Simulation summary

When trigonal germanium(IV) oxide (P3̄m1) is calculated with HSE06+D3(BJ), the conventional cell volume is 31.90 Å³ and the number of atoms in the cell is 3.
When hexagonal WMo₃Te₆Se₂ (P6̄m2) is calculated with r2SCAN+rVV10, the conventional cell volume (12 atoms) is 291.8 Å³.
When tetragonal gallium orthovanadate (I4̄) is calculated with r²SCAN, the cell volume is 233.5 Å³ and the number of atoms in the cell is 12.
When manganese(II) aluminate spinel is calculated with MACE-MPA-0 (machine-learned potential), the unit cell volume is 572.1 Å³ and the number of atoms in the cell is 56.
When orthorhombic Ge₂S (Cmcm) is calculated with optB86b-vdW, the unit cell volume is 279.7 Å³, the number of atoms in the cell is 12 and the volume per atom is 23.31 Å³.
When monoclinic CsRbAgBi (P2₁/m) is calculated with HSE06, the volume of the unit cell (Z = 2) is 342.7 Å³.
We ran r²SCAN on cubic LiCu₃TiTe₄ (P4̄3m) and found that its cell volume V (9 atoms) is 225.5 Å³.
When monoclinic SnSe₃ (P2₁/m) is calculated with PBEsol, the cell volume V (Z = 2) is 211.9 Å³.
We ran r²SCAN on monoclinic MgBe₂S₃ (Cc) and found that its unit cell volume (Z = 4) is 405.0 Å³.
When antiperovskite Fe₃PdN is calculated with r²SCAN, the unit cell volume is 56.90 Å³ and the number of atoms in the cell is 5.
When monoclinic Bi₂MnHfS₆ (P2₁/c) is calculated with r2SCAN+rVV10, the unit cell volume is 917.6 Å³ and the number of atoms in the cell is 40.
When orthorhombic Ag₃Au₅Al₆ (Amm2) is calculated with EAM (force field), the cell volume is 486.9 Å³, the number of atoms in the cell is 28 and the volume per atom is 17.39 Å³.
We ran r²SCAN on cubic KBaYWO₆ (F4̄3m) and found that its cell volume (Z = 4) is 581.6 Å³.
We ran r2SCAN-L on orthorhombic Ba₃Ag₁₁ (Immm) and found that its unit cell volume is 699.2 Å³ and its number of atoms in the cell is 28.
When orthorhombic Ni₆TiSi₂Ge₂ (Amm2) is calculated with r²SCAN, the volume of the unit cell (Z = 2) is 268.9 Å³.
When orthorhombic Nb₃SiC (Cmcm) is calculated with r2SCAN+rVV10, the conventional cell volume is 286.4 Å³ and the number of formula units Z is 4.
When trigonal V₄CrRh (P3̄m1) is calculated with r²SCAN, the cell volume V (Z = 13) is 1028 Å³.
When orthorhombic V₆Mo₃MnCr₂ (Cmmm) is calculated with PBEsol, the unit cell volume (Z = 2) is 309.9 Å³ and the volume per atom is 12.91 Å³.
When CsLiIn (I-42m) is calculated with r²SCAN, the unit cell volume is 889.2 Å³ and the number of formula units Z is 8.
When L12 ScGa₃ (Pm3̄m) is calculated with CHGNet 0.3.0 (machine-learned potential), the conventional cell volume is 70.33 Å³, the number of formula units Z is 1 and the volume per atom is 17.58 Å³.
We ran optB88-vdW on orthorhombic zirconium(II) chloride (Fmm2) and found that its volume of the conventional unit cell (12 atoms) is 261.1 Å³ and its volume per atom is 21.76 Å³.
When beta-trisilicon tetranitride is calculated with PET-MAD-S 1.6 (machine-learned potential), the volume of the conventional unit cell (14 atoms) is 145.5 Å³.
We ran rigid-ion Morse (force field) on θ-aluminum(III) oxide and found that its volume of the conventional unit cell is 178.6 Å³ and its number of formula units Z is 4.
We ran r²SCAN on K2FeRuO6 (R3m) and found that its unit cell volume (hexagonal axes, 30 atoms) is 407.1 Å³ and its volume per atom is 13.57 Å³.
We ran r2SCAN+SOC on trigonal CdHg₃Bi₄As₄ (P3m1) and found that its unit cell volume is 328.3 Å³ and its number of formula units Z is 1.
We ran r²SCAN on tetragonal Ru₄Ni₃ (I4/mmm) and found that its volume of the conventional unit cell (Z = 2) is 173.0 Å³ and its volume per atom is 12.36 Å³.
We ran r2SCAN+rVV10 on orthorhombic Y₂VTe₅ (Cmcm) and found that its unit cell volume is 944.0 Å³ and its number of atoms in the cell is 32.
We ran MACE-MPA-0 (machine-learned potential) on rhombohedral Zn₆S₄TeSe (R3) and found that its unit-cell volume (hexagonal axes) is 801.2 Å³ and its number of formula units Z is 3.
When ZrRu2SiGe (I4mm) is calculated with HISS, the unit-cell volume (Z = 2) is 156.7 Å³.
We ran vdW-DF2 on SrPd5 (P6/mmm) and found that its unit cell volume is 125.4 Å³ and its number of formula units Z is 1.
We ran r²SCAN on tetragonal Cr₂Ga₃ (P4/m) and found that its unit cell volume is 148.4 Å³ and its number of atoms in the cell is 10.
We ran r2SCAN+rVV10 on orthorhombic Hg₂TlF (Pmmn) and found that its unit cell volume (Z = 2) is 198.1 Å³.